Calculated properties

2H-WS$_2$, pair made of carbon at the sulfur position and carbon at the sulfur position | HSE06 | complex binding energy (positive if bound) for $\mathrm{C_{S}}$[0] + $\mathrm{C_{S}}$[0] ⇌ ($\mathrm{C_{S}}$–$\mathrm{C_{S}}$)[0]: 0.70 eV | complex binding energy (positive if bound) for $\mathrm{C_{S}}$[−] + $\mathrm{C_{S}}$[0] ⇌ ($\mathrm{C_{S}}$–$\mathrm{C_{S}}$)[−]: 0.87 eV | complex binding energy (positive if bound) for $\mathrm{C_{S}}$[−] + $\mathrm{C_{S}}$[−] ⇌ ($\mathrm{C_{S}}$–$\mathrm{C_{S}}$)[2−]: 0.49 eV
monoclinic Ga$_2$O$_3$, pair made of a gallium monovacancy and indium at the gallium position | r2SCAN (remark: In_Ga–v_Ga can rearrange into a lower defect; v_Ga can rearrange into a lower defect) | complex binding energy (positive if bound) for $\mathrm{In_{Ga}}$[0] + $\mathrm{V_{Ga}}$[0] ⇌ ($\mathrm{In_{Ga}}$–$\mathrm{V_{Ga}}$)[0]: 0.22 eV | complex binding energy (positive if bound) for $\mathrm{In_{Ga}}$[0] + $\mathrm{V_{Ga}}$[−] ⇌ ($\mathrm{In_{Ga}}$–$\mathrm{V_{Ga}}$)[−]: 0.21 eV
4H-SiC (space group P6$_3$mc), pair made of magnesium at the silicon position and beryllium at the silicon position | HSE06 (remark: Be_Si–Mg_Si(-4) may not be converged) | complex binding energy (positive if bound) for $\mathrm{Be_{Si}}$[2−] + $\mathrm{Mg_{Si}}$[2−] ⇌ ($\mathrm{Be_{Si}}$–$\mathrm{Mg_{Si}}$)[4−]: -1.85 eV
w-AlN, pair made of silicon at the aluminum position and hafnium at the aluminum position | HSE06 | complex binding energy (positive if bound) for Fermi energy at the valence band edge: -0.49 eV | complex binding energy (positive if bound) for Fermi energy at mid-gap: -0.49 eV | complex binding energy (positive if bound) for neutral defects: 1.06 eV
periclase (MgO), pair made of sodium at the magnesium position and sodium at the magnesium position | HSE06 | complex binding energy (positive if bound) for Fermi energy at the valence band edge: 0.59 eV | complex binding energy (positive if bound) for Fermi energy at mid-gap: -0.41 eV | complex binding energy (positive if bound) for Fermi energy at the conduction band edge: -0.41 eV | complex binding energy (positive if bound) for neutral defects: 0.59 eV
zinc-blende CdTe (space group F$\bar{4}$3m), pair made of gallium at the cadmium position and silver at the cadmium position | HSE06 | complex binding energy (positive if bound) for $\mathrm{Ag_{Cd}}$[−] + $\mathrm{Ga_{Cd}}$[+] ⇌ ($\mathrm{Ag_{Cd}}$–$\mathrm{Ga_{Cd}}$)[0]: 0.33 eV
C (space group Fd-3m), P on C's site next to interstitial H | HSE06 | complex binding energy (positive if bound) for Fermi energy at mid-gap: 0.88 eV | complex binding energy (positive if bound) for Fermi energy at the conduction band edge: 1.67 eV | complex binding energy (positive if bound) for neutral defects: 3.05 eV
hexagonal BN, pair made of magnesium at the boron position and beryllium at the boron position | HSE06 (remark: the host may rearrange around Be_B–Mg_B(+1)) | complex binding energy (positive if bound) for $\mathrm{Be_{B}}$[0] + $\mathrm{Mg_{B}}$[+] ⇌ ($\mathrm{Be_{B}}$–$\mathrm{Mg_{B}}$)[+]: 1.01 eV
zinc-blende GaAs (space group F$\bar{4}$3m), pair made of a gallium monovacancy and arsenic on the gallium site | HSE06 (remark: As_Ga–v_Ga(+1) can rearrange into a lower defect; As_Ga–v_Ga can rearrange into a lower defect; v_Ga can rearrange into a lower defect) | complex binding energy (positive if bound) for $\mathrm{As_{Ga}}$[2+] + $\mathrm{V_{Ga}}$[−] ⇌ ($\mathrm{As_{Ga}}$–$\mathrm{V_{Ga}}$)[+]: 0.97 eV
alpha-quartz SiO2 (space group P3221), S on O's site next to interstitial Cu | r2SCAN (remark: the host may rearrange around S_O–Cu_i(-1); the host may rearrange around Cu_i(-1)) | complex binding energy (positive if bound) for $\mathrm{S_{O}}$[0] + $\mathrm{Cu_{i}}$[−] ⇌ ($\mathrm{S_{O}}$–$\mathrm{Cu_{i}}$)[−]: 0.69 eV
anatase TiO2 (space group I41/amd), Nb on Ti's site next to a vacancy of Ti | r2SCAN | complex binding energy (positive if bound) for $\mathrm{Nb_{Ti}}$[+] + $\mathrm{V_{Ti}}$[4−] ⇌ ($\mathrm{Nb_{Ti}}$–$\mathrm{V_{Ti}}$)[3−]: 0.55 eV
CaF2 (space group Fm-3m), La on Ca's site next to O on F's site | HSE06 (remark: the host may rearrange around La_Ca–O_F(+2); the host may rearrange around O_F(+1)) | complex binding energy (positive if bound) for $\mathrm{La_{Ca}}$[+] + $\mathrm{O_{F}}$[+] ⇌ ($\mathrm{La_{Ca}}$–$\mathrm{O_{F}}$)[2+]: -0.51 eV
m-HfO$_2$, pair made of indium at the hafnium position and carbon at the oxygen position | HSE06 (remark: the host may rearrange around C_O–In_Hf(+5); the host may rearrange around C_O(+6); C_O(+6) may not be converged; the host may rearrange around In_Hf(+1)) | complex binding energy (positive if bound) for Fermi level at the host's own trapped hole's level: 1.25 eV
zircon-type ZrSiO$_4$, pair made of yttrium at the zirconium position and fluorine at the oxygen position | HSE06 (remark: the host may rearrange around F_O–Y_Zr(-2); the host may rearrange around F_O(-1)) | complex binding energy (positive if bound) for Fermi level at the host's own trapped electron's level: -0.13 eV
zinc-blende SiGe, pair made of an interstitial fluorine atom and phosphorus at the silicon position, ordered alloy | HSE06 (remark: P_Si(+1) can rearrange into a lower defect; F_i can rearrange into a lower defect) | complex binding energy (positive if bound) for Fermi energy at mid-gap: 0.33 eV | complex binding energy (positive if bound) for Fermi energy at the conduction band edge: 0.33 eV | complex binding energy (positive if bound) for neutral defects: 1.42 eV
wurtzite ZnO (space group P6$_3$mc), pair made of indium at the zinc position and chlorine at the oxygen position | PBE0 | complex binding energy (positive if bound) for $\mathrm{Cl_{O}}$[+] + $\mathrm{In_{Zn}}$[+] ⇌ ($\mathrm{Cl_{O}}$–$\mathrm{In_{Zn}}$)[2+]: -0.76 eV
CuAu-I ordered InGaAs2 (space group P-4m2), Si on Ga's site next to a vacancy of In, an ordered alloy | HSE06 (remark: Si_Ga–v_In(-1) can rearrange into a lower defect; Si_Ga–v_In can rearrange into a lower defect; v_In can rearrange into a lower defect) | complex binding energy (positive if bound) for $\mathrm{Si_{Ga}}$[+] + $\mathrm{V_{In}}$[2−] ⇌ ($\mathrm{Si_{Ga}}$–$\mathrm{V_{In}}$)[−]: 0.66 eV
hexagonal GaN, pair made of cadmium at the gallium position and carbon at the gallium position | HSE06 | complex binding energy (positive if bound) for $\mathrm{C_{Ga}}$[+] + $\mathrm{Cd_{Ga}}$[0] ⇌ ($\mathrm{C_{Ga}}$–$\mathrm{Cd_{Ga}}$)[+]: 1.48 eV | complex binding energy (positive if bound) for $\mathrm{C_{Ga}}$[+] + $\mathrm{Cd_{Ga}}$[−] ⇌ ($\mathrm{C_{Ga}}$–$\mathrm{Cd_{Ga}}$)[0]: 1.01 eV
diamond-cubic Ge, silicon-vacancy complex | HSE06 | complex binding energy (positive if bound) for $\mathrm{Si_{Ge}}$[0] + $\mathrm{V_{Ge}}$[0] ⇌ ($\mathrm{Si_{Ge}}$–$\mathrm{V_{Ge}}$)[0]: -0.21 eV | complex binding energy (positive if bound) for $\mathrm{Si_{Ge}}$[0] + $\mathrm{V_{Ge}}$[−] ⇌ ($\mathrm{Si_{Ge}}$–$\mathrm{V_{Ge}}$)[−]: -0.24 eV | complex binding energy (positive if bound) for $\mathrm{Si_{Ge}}$[0] + $\mathrm{V_{Ge}}$[2−] ⇌ ($\mathrm{Si_{Ge}}$–$\mathrm{V_{Ge}}$)[2−]: -0.26 eV | complex binding energy (positive if bound) for $\mathrm{Si_{Ge}}$[0] + $\mathrm{V_{Ge}}$[3−] ⇌ ($\mathrm{Si_{Ge}}$–$\mathrm{V_{Ge}}$)[3−]: -0.23 eV
A-type La$_2$O$_3$, pair made of strontium at the lanthanum position and nitrogen at the oxygen position | HSE06 (remark: the host may rearrange around N_O–Sr_La(+4); N_O–Sr_La(+4) may not be converged; the host may rearrange around N_O(+5); N_O(+5) may not be converged) | complex binding energy (positive if bound) for $\mathrm{N_{O}}$[5+] + $\mathrm{Sr_{La}}$[−] ⇌ ($\mathrm{N_{O}}$–$\mathrm{Sr_{La}}$)[4+]: 1.25 eV
monoclinic ZrO$_2$, pair made of calcium at the zirconium position and calcium at the zirconium position | HSE06 (remark: the host may rearrange around Ca_Zr–Ca_Zr(+1); a lower state of Ca_Zr–Ca_Zr(+1) may be missing; the host may rearrange around Ca_Zr(0)) | complex binding energy (positive if bound) for $\mathrm{Ca_{Zr}}$[0] + $\mathrm{Ca_{Zr}}$[0] + h⁺ ⇌ ($\mathrm{Ca_{Zr}}$–$\mathrm{Ca_{Zr}}$)[+]: 0.62 eV
2H-WSe2 (space group P63/mmc), Mo on W's site next to interstitial H | HSE06 | complex binding energy (positive if bound) for $\mathrm{Mo_{W}}$[0] + $\mathrm{H_{i}}$[+] ⇌ ($\mathrm{Mo_{W}}$–$\mathrm{H_{i}}$)[+]: 0.00 eV | complex binding energy (positive if bound) for $\mathrm{Mo_{W}}$[0] + $\mathrm{H_{i}}$[0] ⇌ ($\mathrm{Mo_{W}}$–$\mathrm{H_{i}}$)[0]: 0.25 eV
HfZrO$_4$ (space group Pc), pair made of strontium at the hafnium position and silicon at the hafnium position, ordered alloy | r2SCAN | complex binding energy (positive if bound) for $\mathrm{Si_{Hf}}$[0] + $\mathrm{Sr_{Hf}}$[2−] ⇌ ($\mathrm{Si_{Hf}}$–$\mathrm{Sr_{Hf}}$)[2−]: 0.86 eV
bixbyite In$_2$O$_3$, pair made of an indium monovacancy and tungsten at the indium position | HSE06 (remark: the host may rearrange around W_In–v_In(+3)) | complex binding energy (positive if bound) for $\mathrm{W_{In}}$[3+] + $\mathrm{V_{In}}$[0] ⇌ ($\mathrm{W_{In}}$–$\mathrm{V_{In}}$)[3+]: 1.29 eV